Within r²SCAN+rVV10, non-crystalline Si:H (33 at.% H, 2.074 g/cm3) (remark: a learned potential made the glass) is found to have a high-frequency relative permittivity (ε<sub>∞</sub>) of 11.0 and a static relative permittivity of 12.4.
Within r²SCAN+rVV10, amorphous Ti72Ta21Lu7 oxide (remark: a learned potential made the glass) is found to have a high-frequency relative permittivity (ε<sub>∞</sub>) of 5.28 and a static relative permittivity of 27.5.
Within r²SCAN+rVV10, non-crystalline ITZO (Sn:In:Zn = 74:15:11) (remark: a learned potential made the glass) is found to have a high-frequency relative permittivity (ε<sub>∞</sub>) of 4.34 and a static relative permittivity of 15.6.
non-crystalline Ti-Ta-O (cation ratio Ti:Ta = 89:11) was studied in r²SCAN+rVV10 (remark: a learned potential made the glass), where its high-frequency relative permittivity (ε<sub>∞</sub>) equals 5.53 and its static relative permittivity equals 30.9.
Within r²SCAN+rVV10, amorphous Hf59Si23Y18 oxide (remark: a learned potential made the glass) is found to have a high-frequency relative permittivity (ε<sub>∞</sub>) of 3.75 and a static relative permittivity of 15.2.
non-crystalline Sn-In-Si-Zn-O (cation ratio Sn:In:Si:Zn = 57:20:14:9) was studied in r²SCAN+rVV10 (remark: a learned potential made the glass), where its high-frequency relative permittivity (ε<sub>∞</sub>) equals 3.96 and its static relative permittivity equals 14.1.
amorphous Al47Hf20Zr19Si14 oxide was studied in r²SCAN+rVV10 (remark: a learned potential made the glass), where its high-frequency relative permittivity (ε<sub>∞</sub>) equals 3.47 and its static relative permittivity equals 12.8.
Within r²SCAN+rVV10, non-crystalline Si<sub>26.1</sub>Al<sub>10.3</sub>Ba<sub>3.2</sub>O<sub>39.9</sub>N<sub>20.6</sub> (remark: a learned potential made the glass) is found to have a high-frequency relative permittivity (ε<sub>∞</sub>) of 2.94 and a static relative permittivity of 7.33.
non-crystalline In-Sn-Si-O (cation ratio In:Sn:Si = 47:31:22) was studied in r²SCAN+rVV10 (remark: a learned potential made the glass), where its high-frequency relative permittivity (ε<sub>∞</sub>) equals 3.83 and its static relative permittivity equals 15.0.
non-crystalline IGO (In:Ga = 52:48) was studied in r²SCAN+rVV10 (remark: a learned potential made the glass), where its high-frequency relative permittivity (ε<sub>∞</sub>) equals 4.08 and its static relative permittivity equals 14.6.
non-crystalline Zr-Al-Y-O (cation ratio Zr:Al:Y = 51:30:19) was studied in r²SCAN+rVV10 (remark: a learned potential made the glass), where its high-frequency relative permittivity (ε<sub>∞</sub>) equals 4.03 and its static relative permittivity equals 17.4.
Within r²SCAN+rVV10, amorphous Sb42Se58 (remark: a learned potential made the glass) is found to have a high-frequency relative permittivity (ε<sub>∞</sub>) of 11.4 and a static relative permittivity of 33.0.
Within r²SCAN+rVV10, non-crystalline Hf<sub>15.3</sub>La<sub>13.8</sub>Zr<sub>9.2</sub>O<sub>46.3</sub>N<sub>15.4</sub> (remark: a learned potential made the glass) is found to have a high-frequency relative permittivity (ε<sub>∞</sub>) of 5.03 and a static relative permittivity of 24.6.
non-crystalline Ta-Sc-O (cation ratio Ta:Sc = 56:44) was studied in r²SCAN+rVV10 (remark: a learned potential made the glass), where its high-frequency relative permittivity (ε<sub>∞</sub>) equals 4.34 and its static relative permittivity equals 19.2.